Computed values

r2SCAN+U predicts that KVHSe2O7 (P21/m) has a mean K Bader volume of 19.6 Å3, a mean V Bader volume of 7.5 Å3, a mean H Bader volume of 1.2 Å3, a mean Se Bader volume of 14.2 Å3 and a mean O Bader volume of 15.4 Å3.

DFT-r2SCAN predicts that SmCo₃B₂ (P6/mmm) has a mean Sm Bader volume of 15.3 Å3, a mean Co Bader volume of 11.2 Å3 and a mean B Bader volume of 8.6 Å3.

r2SCAN+rVV10 predicts that C₂H₅O₆P (P2₁/c) has a mean C Bader volume of 6.5 Å3, a mean H Bader volume of 2.9 Å3, a mean P Bader volume of 2.8 Å3 and a mean O Bader volume of 16.5 Å3.

DFT-r2SCAN gives Ti₂Nb₂Rh (I4/mmm) a mean Ti Bader volume of 11.0 Å3, a mean Nb Bader volume of 18.9 Å3 and a mean Rh Bader volume of 21.8 Å3.

DFT-r2SCAN gives SrMg3Cu (P21/m) a mean Sr Bader volume of 21.7 Å3, a mean Mg Bader volume of 20.1 Å3 and a mean Cu Bader volume of 41.6 Å3.

DFT-r2SCAN predicts that LaRhZnGe₂ (I4̄m2) has a mean La Bader volume of 21.7 Å3, a mean Rh Bader volume of 20.3 Å3, a mean Zn Bader volume of 13.9 Å3 and a mean Ge Bader volume of 19.4 Å3.

DFT-r2SCAN gives Y₂Mn₄Al₃C₃ (C2/c) a mean Y Bader volume of 14.1 Å3, a mean Mn Bader volume of 12.0 Å3, a mean Al Bader volume of 18.3 Å3 and a mean C Bader volume of 11.8 Å3.

r2SCAN+rVV10 gives SnSe₂ (stannic selenide) (I4̄2d) a mean Sn Bader volume of 21.1 Å3 and a mean Se Bader volume of 35.1 Å3.

DFT-r2SCAN gives MgAgAuAl (F4̄3m) a mean Mg Bader volume of 5.5 Å3, a mean Ag Bader volume of 21.8 Å3, a mean Au Bader volume of 28.8 Å3 and a mean Al Bader volume of 10.5 Å3.

DFT-r2SCAN gives Y₄SiSe₃ (Pm3̄m) a mean Y Bader volume of 16.1 Å3, a mean Si Bader volume of 35.1 Å3 and a mean Se Bader volume of 31.5 Å3.

r2SCAN+rVV10 predicts that Rb₄CuAgP₂ (C2/m) has a mean Rb Bader volume of 28.1 Å3, a mean Cu Bader volume of 22.8 Å3, a mean Ag Bader volume of 28.6 Å3 and a mean P Bader volume of 35.5 Å3.

DFT-r2SCAN predicts that CaPdAu₃ (Cmcm) has a mean Ca Bader volume of 13.8 Å3, a mean Pd Bader volume of 17.9 Å3 and a mean Au Bader volume of 23.0 Å3.

r2SCAN+rVV10 gives InSiSe (R3̄m) a mean In Bader volume of 22.2 Å3, a mean Si Bader volume of 22.8 Å3 and a mean Se Bader volume of 33.7 Å3.

DFT-r2SCAN predicts that La₄CoSnBi (Cmcm) has a mean La Bader volume of 25.9 Å3, a mean Co Bader volume of 20.4 Å3, a mean Sn Bader volume of 50.3 Å3 and a mean Bi Bader volume of 49.8 Å3.

DFT-r2SCAN gives La₂Rh₉B₆ (P6/mmm) a mean La Bader volume of 20.3 Å3, a mean Rh Bader volume of 16.6 Å3 and a mean B Bader volume of 7.6 Å3.

DFT-r2SCAN predicts that IrAg2Ga8 (C2/m) has a mean Ir Bader volume of 22.6 Å3, a mean Ag Bader volume of 19.8 Å3 and a mean Ga Bader volume of 16.6 Å3.

DFT-r2SCAN predicts that Ca₃Pd₃Au (Cmcm) has a mean Ca Bader volume of 14.4 Å3, a mean Pd Bader volume of 28.1 Å3 and a mean Au Bader volume of 28.2 Å3.

DFT-r2SCAN predicts that MnCuAuZn (F4̄3m) has a mean Mn Bader volume of 11.9 Å3, a mean Cu Bader volume of 12.6 Å3, a mean Au Bader volume of 20.4 Å3 and a mean Zn Bader volume of 12.3 Å3.

r2SCAN+rVV10 predicts that La₂CoGaBi (P4/mmm) has a mean La Bader volume of 23.7 Å3, a mean Co Bader volume of 17.1 Å3, a mean Ga Bader volume of 22.0 Å3 and a mean Bi Bader volume of 42.1 Å3.

DFT-r2SCAN predicts that Ti5Ta2Pd (Fmm2) has a mean Ti Bader volume of 12.4 Å3, a mean Ta Bader volume of 24.2 Å3 and a mean Pd Bader volume of 23.9 Å3.

r2SCAN+U gives Li₂CoGaF₈ (Cmmm) a mean Li Bader volume of 2.9 Å3, a mean Co Bader volume of 7.5 Å3, a mean Ga Bader volume of 6.6 Å3 and a mean F Bader volume of 13.2 Å3.

DFT-r2SCAN predicts that Ir₂AgZn₉ (P4/mmm) has a mean Ir Bader volume of 19.7 Å3, a mean Ag Bader volume of 17.6 Å3 and a mean Zn Bader volume of 12.3 Å3.

DFT-r2SCAN gives LaCu₅Ag (Pnma) a mean La Bader volume of 20.3 Å3, a mean Cu Bader volume of 14.0 Å3 and a mean Ag Bader volume of 19.4 Å3.

r2SCAN+rVV10 predicts that Tl₃YSn₂Se₆ (C2/m) has a mean Tl Bader volume of 30.1 Å3, a mean Y Bader volume of 15.4 Å3, a mean Sn Bader volume of 20.0 Å3 and a mean Se Bader volume of 31.5 Å3.

DFT-r2SCAN gives HfPtGa₂ (Cmcm) a mean Hf Bader volume of 14.5 Å3, a mean Pt Bader volume of 22.5 Å3 and a mean Ga Bader volume of 14.6 Å3.

DFT-r2SCAN gives Cu2MnTi3Se8 (R-3m) a mean Cu Bader volume of 14.9 Å3, a mean Mn Bader volume of 11.4 Å3, a mean Ti Bader volume of 9.9 Å3 and a mean Se Bader volume of 27.7 Å3.

DFT-r2SCAN gives Sr₂PbPtO₆ (P2₁/c) a mean Sr Bader volume of 15.9 Å3, a mean Pb Bader volume of 13.8 Å3, a mean Pt Bader volume of 12.5 Å3 and a mean O Bader volume of 13.0 Å3.

DFT-r2SCAN predicts that VW4Mo (P-3m1) has a mean V Bader volume of 10.2 Å3, a mean W Bader volume of 16.8 Å3 and a mean Mo Bader volume of 15.3 Å3.

DFT-r2SCAN predicts that BaLaAu (I4mm) has a mean Ba Bader volume of 34.8 Å3, a mean La Bader volume of 37.9 Å3 and a mean Au Bader volume of 38.5 Å3.

DFT-r2SCAN predicts that Hf₂TiBi₂ (Cmc2₁) has a mean Hf Bader volume of 18.8 Å3, a mean Ti Bader volume of 14.5 Å3 and a mean Bi Bader volume of 30.6 Å3.

DFT-r2SCAN gives NdTa₃O₉ (P2₁/m) a mean Nd Bader volume of 16.1 Å3, a mean Ta Bader volume of 9.1 Å3 and a mean O Bader volume of 13.8 Å3.

DFT-r2SCAN gives Sr2AuZn7 (P-4m2) a mean Sr Bader volume of 19.3 Å3, a mean Au Bader volume of 26.7 Å3 and a mean Zn Bader volume of 19.7 Å3.